Calculated properties

Mg2Sc3GaO8 (Cm), S substituting for O (site 5 of 8), 1 in 16
functional: r2SCAN
lattice constant a: 17.68 Å
b lattice parameter: 3.356 Å
lattice parameter c: 5.804 Å
average bond length at the dopant site (4 nearest neighbors): 2.429 Å
relative change in volume per atom: 4.750 %

TiCo5 (Cmmm, no. 65)
functional: PBEsol
calculated Eg: 0.0 eV

Fe14ZnGe (Cmmm, no. 65)
functional: r2SCAN+DMFT at 600 K with a fixed double counting
magnetic-ion contribution to the states at the poorer edge of the DMFT gap (0 if there is no gap or a wide band sets it): 0.00 %
average long-lived magnetic moment of the Fe atoms from DMFT: 1.63 μ_B

3R-copper gallium oxide, O 1s level, reference: IrO2, in space group 136
functional: r2SCAN
VBM-referenced binding energy (BE): 530.46 eV
core-level shift: 0.46 eV
initial-state contribution to the core-level shift: -0.98 eV
screening contribution to ΔEB: 1.44 eV

Ba2TaNb4O9 (P4/mmm, no. 123)
functional: r2SCAN
current spin polarization (I_maj − I_min)/(I_maj + I_min): 0.00 %
ωp,min over all directions: 0.87 eV
plasma frequency maximized over polarization directions: 3.69 eV
resistivity scaling figure of merit ρ0 × λ: 31.5 10⁻¹⁶ Ω m²
best-axis resistivity scaling figure of merit ρ0 × λ: 21.7 10⁻¹⁶ Ω m²
resistivity–mean free path product along the least favorable axis: 325.9 10⁻¹⁶ Ω m²

Sr3MgIn(010) surface (Cmcm, no. 63), 11.0 Å film
functional: r2SCAN
E_surf: 0.3 J m⁻²

amorphous Co79B21
functional: r2SCAN
remark: a learned potential made the glass
density (d): 8.355 g/cm^3
average coordination number Z: 12.175
average bond length: 2.396 Å
formation energy per atom: 0.033 eV per atom

NbV3Ru6 (P2_1/m, no. 11)
functional: r2SCAN
bare plasma frequency ωpl: 2.63 eV
rms electron group velocity at EF: 2.60 ×10⁵ m/s
product of electrical resistivity ρ and carrier mean free path λ: 22.8 ×10⁻¹⁶ Ω m²
min. plasma freq.: 2.15 eV
largest intraband plasma frequency: 3.14 eV
ρ0λ along the best axis: 16.7 ×10⁻¹⁶ Ω m²

BiCuP2Se6 (R-3, no. 148)
functional: r2SCAN + SOC
remark: The undoped crystal's own electrons and holes change the coefficient by 10 μV/K or more up to 10¹⁸ per cm³ at 900 K, and the second set's often at heavier doping and lower temperature too. Those values hang on the gap, and on giving electrons and holes the same relaxation time. r2SCAN usually makes a gap too narrow
intrinsic Seebeck coefficient at 900 K with DOS scattering: -620 μV/K

K3AcNp2Te6 (C2/m, no. 12)
functional: r2SCAN+rVV10 shifted to the HSE06 gap
calculated offset of the absorption onset above the band gap: 0.54 eV
direct absorption onset at α = 10 μm⁻¹: 2.42 eV
direct contribution to the absorption coefficient at 589 nm: 0.70 per μm
ideal solar cell efficiency for a 0.5 μm thick absorber with direct absorption only: 14.1 %

AgCuAl2O4 (P-6m2, no. 187)
functional: r2SCAN + SOC
remark: The undoped crystal's own electrons and holes change the coefficient by 10 μV/K or more up to 10¹⁸ per cm³ at 900 K, and the second set's often at heavier doping and lower temperature too. Those values hang on the gap, and on giving electrons and holes the same relaxation time. r2SCAN usually makes a gap too narrow. HSE06 gives these bands a gap of 2.34 eV
undoped electrical conductivity over relaxation time at 900 K: 0.0069 ×10¹⁸ per Ω m s

film of orthorhombic V3B4(001) on hexagonal GaS(0001)
functional: r2SCAN+rVV10
smallest cross-interface atomic separation: 2.35 Å
interface dipole potential: -0.23 eV